{"compound": "C22H30Cl4N8Pd", "space_group": "P-1", "method": "r²SCAN+rVV10 shifted to the HSE06 gap", "589 nm index of refraction with vibration direction approximately normal to (100)": 1.61, "refractive index at 589 nm at 32° to the c axis": 1.74, "index of refraction at 589 nm along a principal axis tilted 31° from b": 1.81}
{"compound": "KTlTcBr6", "space_group": "P-31c, #163", "method": "r²SCAN+rVV10 shifted to the HSE06 gap", "refractive index perpendicular to the c axis at 589 nm": 2.37, "n (E ∥ c, λ = 589 nm)": 2.42}
{"compound": "Ba4HfN4", "space_group": "P-1", "method": "r²SCAN shifted to the HSE06 gap", "index of refraction at 589 nm along a principal axis tilted 19° from b": 2.71, "refractive index at 589 nm at 42° to the c axis": 2.79, "principal refractive index at 589 nm (43° from a)": 3.02}
{"compound": "KLiSnF4", "space_group": "P21/m, #11", "method": "r²SCAN shifted to the HSE06 gap", "refractive index at 589 nm at 52° to the c axis": 1.57, "principal refractive index at 589 nm (31° from a)": 1.62, "index of refraction along b at a wavelength of 589 nm": 1.72}
{"compound": "Eu6TeO12", "space_group": "R-3", "method": "r²SCAN shifted to the HSE06 gap", "refractive index perpendicular to the c axis at 589 nm": 2.15, "n (E ∥ c, λ = 589 nm)": 2.05}
{"compound": "BaTiGeO5", "space_group": "C2/c, #15", "method": "r²SCAN shifted to the HSE06 gap", "589 nm index of refraction with vibration direction approximately normal to (100)": 1.99, "index of refraction along b at a wavelength of 589 nm": 2.03, "refractive index at 589 nm at 5° to the c axis": 2.20}
{"compound": "Cs4K2BiP", "space_group": "P-6m2, #187", "method": "r²SCAN+rVV10 shifted to the HSE06 gap", "refractive index perpendicular to the c axis at 589 nm": 0.92, "n (E ∥ c, λ = 589 nm)": 2.65}
{"compound": "C18H18N4NiO6", "space_group": "P-1, #2", "method": "r²SCAN+rVV10 shifted to the HSE06 gap", "589 nm index of refraction with vibration direction approximately normal to (100)": 1.61, "refractive index at 589 nm at 19° to the c axis": 1.85, "index of refraction at 589 nm along a principal axis tilted 9° from b": 1.96}
{"compound": "CsK2Ag3Sb2", "space_group": "R-3m, #166", "method": "r²SCAN+rVV10 shifted to the HSE06 gap", "refractive index perpendicular to the c axis at 589 nm": 3.74, "n (E ∥ c, λ = 589 nm)": 3.93}
{"compound": "Bi2CdGeO6", "space_group": "Pbcn, #60", "method": "r²SCAN shifted to the HSE06 gap", "RI at 589 nm (along a)": 2.21, "index of refraction along b at a wavelength of 589 nm": 2.15, "n (E ∥ c, λ = 589 nm)": 2.25}
{"compound": "TlCaUBr6", "space_group": "P-31c", "method": "r²SCAN+U shifted to the HSE06 gap", "refractive index perpendicular to the c axis at 589 nm": 1.90, "n (E ∥ c, λ = 589 nm)": 1.88}
{"compound": "SrGa2Ge2O8", "space_group": "P21/c, #14", "method": "r²SCAN shifted to the HSE06 gap", "n (E ∥ c, λ = 589 nm)": 1.68, "refractive index at 589 nm normal to the bc plane": 1.69, "index of refraction along b at a wavelength of 589 nm": 1.69}
{"compound": "Li2CaNpF8", "space_group": "C2, #5", "method": "r²SCAN shifted to the HSE06 gap", "refractive index at 589 nm at 10° to the c axis": 1.51, "principal refractive index at 589 nm (34° from a)": 1.51, "index of refraction along b at a wavelength of 589 nm": 1.53}
{"compound": "La3NTe3", "space_group": "C2/m, #12", "method": "r²SCAN+rVV10 shifted to the HSE06 gap", "index of refraction along b at a wavelength of 589 nm": 3.23, "refractive index at 589 nm normal to the ab plane": 3.24, "RI at 589 nm (along a)": 3.36}
{"compound": "C8H8Br2", "space_group": "P21/c", "method": "r²SCAN+rVV10 shifted to the HSE06 gap", "index of refraction along b at a wavelength of 589 nm": 1.80, "refractive index at 589 nm at 33° to the c axis": 1.82, "principal refractive index at 589 nm (22° from a)": 2.16}
{"compound": "CsSrMoF6", "space_group": "Imma, #74", "method": "r²SCAN+U shifted to the HSE06 gap", "RI at 589 nm (along a)": 1.53, "index of refraction along b at a wavelength of 589 nm": 1.55, "n (E ∥ c, λ = 589 nm)": 1.55}
{"compound": "KTlAg2I4", "space_group": "I222", "method": "r²SCAN shifted to the HSE06 gap + spin-orbit coupling", "RI at 589 nm (along a)": 2.44, "index of refraction along b at a wavelength of 589 nm": 2.40, "n (E ∥ c, λ = 589 nm)": 2.25}
{"compound": "Y3SeBr4Cl3", "space_group": "P3m1, #156", "method": "r²SCAN+rVV10 shifted to the HSE06 gap", "refractive index perpendicular to the c axis at 589 nm": 1.98, "n (E ∥ c, λ = 589 nm)": 1.91}
{"compound": "KSr2NpCl8", "space_group": "Pmmm, #47", "method": "r²SCAN+rVV10 shifted to the HSE06 gap", "RI at 589 nm (along a)": 1.71, "index of refraction along b at a wavelength of 589 nm": 1.72, "n (E ∥ c, λ = 589 nm)": 1.71}
{"compound": "Rb3Bi2Br3Cl6", "space_group": "P321, #150", "method": "r²SCAN+rVV10 shifted to the HSE06 gap", "refractive index perpendicular to the c axis at 589 nm": 2.00, "n (E ∥ c, λ = 589 nm)": 2.03}
{"compound": "RbSnS3", "space_group": "P-1", "method": "r²SCAN+rVV10 shifted to the HSE06 gap", "index of refraction along b at a wavelength of 589 nm": 2.15, "principal refractive index at 589 nm (19° from a)": 2.41, "refractive index at 589 nm normal to the ab plane": 2.53}
{"compound": "C6H8O4Zn", "space_group": "P2/c, #13", "method": "r²SCAN+rVV10 shifted to the HSE06 gap", "principal refractive index at 589 nm (41° from a)": 1.57, "index of refraction along b at a wavelength of 589 nm": 1.61, "refractive index at 589 nm at 40° to the c axis": 1.65}
{"compound": "TlCdScF6", "space_group": "Imma, #74", "method": "r²SCAN shifted to the HSE06 gap", "RI at 589 nm (along a)": 1.56, "index of refraction along b at a wavelength of 589 nm": 1.56, "n (E ∥ c, λ = 589 nm)": 1.58}
{"compound": "CaCl2F2", "space_group": "C2/m, #12", "method": "r²SCAN+rVV10 shifted to the HSE06 gap", "index of refraction along b at a wavelength of 589 nm": 1.52, "principal refractive index at 589 nm (27° from a)": 1.54, "refractive index at 589 nm at 35° to the c axis": 1.92}